Simulation summary

Within PET-MAD-S 1.6 (machine-learned potential), MgScPtRh [F-43m, #216] is found to have a cell volume V of 255.0 Å³, a number of atoms in the cell of 16 and a volume per atom of 15.94 Å³. Within r2SCAN, SrCaSn [F-43m, #216] is found to have a cell volume V of 471.6 Å³ and a number of formula units Z of 4.